DFT results

We ran DFT (r2SCAN) on the (100) facet of SnIn2Rh2 (#127) (film thickness 3.5 Å) and found that its calculated bandgap energy is 0.00 eV.
When Sc3Cu4Si2 (P-62m) (on the lattice of Sc3Zn4Si2) is calculated with hybrid DFT (HSE06), the calculated bandgap energy is 0.00 eV.
We ran hybrid DFT (HSE06) on Cs4HTeI (#107) and found that its calculated bandgap energy is 2.90 eV.
We ran HISS+SOC on K4TeSe (#123) (at the lattice parameters of Rb4TeSe) and found that its calculated bandgap energy is 2.62 eV.
When Co5VNb4 (#123) (at the lattice parameters of Nb4VRh5) is calculated with GAM, the calculated bandgap energy is 0.00 eV.
When V3CrNa3Se8 (#166) is calculated with DFT (r2SCAN), the calculated bandgap energy is 0.00 eV.
When MnAc2O4 (#138) is calculated with r2SCAN+U, the calculated bandgap energy is 1.22 eV.
We ran an optimally tuned hybrid with spin-orbit coupling on In3CuSe5 (#1) and found that its calculated bandgap energy is 1.36 eV. In the lab, In3CuSe5 (phase not stated) shows a band gap of 1.23 eV.
When In3Zr2Hf4C3 (#15) is calculated with DFT (r2SCAN), the calculated bandgap energy is 0.00 eV.
We ran r2SCAN50 on ScInGe2O7 (#5) and found that its calculated bandgap energy is 8.28 eV.
When CaTi2SnO6 (Amm2) is calculated with hybrid DFT (HSE06), the calculated bandgap energy is 2.78 eV.
We ran DFT (r2SCAN) on AcCsSe2 (#194) and found that its calculated bandgap energy is 2.87 eV.
We ran hybrid DFT (HSE06) on Cu2SrGeS4 (#154) and found that its calculated bandgap energy is 2.39 eV. In the lab, Cu2SrGeS4 (trigonal) shows a band gap of 2.8 eV.
When C12H12O2S (#1) is calculated with hybrid DFT (HSE06), the calculated bandgap energy is 3.30 eV.
When OsAg3Cl2F6 (#12) is calculated with hybrid DFT (HSE06), the calculated bandgap energy is 2.04 eV.
When Sn2Ba5As6 (#55) is calculated with hybrid DFT (HSE06), the calculated bandgap energy is 0.53 eV.